| Compound | Symmetry | Functional | Remark | Result |
|---|---|---|---|---|
| Li3As | P63/mmc | r2SCAN meta-GGA | - | magnetic moment 0.00 μB/formula unit |
| LaHSe | P6₃/mmc | r²SCANh | - | net magnetic moment per formula unit 0.00 μB |
| YbAl2O4Cl | P4/mmm | r2SCAN meta-GGA | - | total spin moment 0.00 μB/formula unit |
| Pd₃Au₁₃ | Amm2 | r2SCAN meta-GGA | - | net magnetic moment 0.00 μB/formula unit |
| Ba₃V₂O₃S₄ | P6₃ | r²SCAN+rVV10 | - | net moment 2.00 μB per formula unit |
| V₂O₅ | P6/mmm | HSE06 hybrid DFT | - | net moment per formula unit 0.00 μB |
| Mn2SiGe3 | Amm2 | MS0 | not the ground state | magnetic moment per formula unit 1.99 μB |
| BiGaHfSnO₈ | Imm2 | r2SCAN meta-GGA | - | net magnetic moment 0.00 μB per formula unit |
| YMn6SnSi3Ge2 | P-6m2 | r2SCAN meta-GGA | another spin order may be lower | net magnetic moment 12.69 μB/formula unit |
| VCoRuIr | Pmmm | r2SCAN meta-GGA | - | total spin moment per formula unit 0.00 μB |
| Li₃MnO₄ | Pnma | r²SCAN+U | - | total spin moment 0.00 μB/formula unit |
| Ca₈Al₂Ge | Immm | r2SCAN meta-GGA | - | magnetic moment per formula unit 1.51 μB |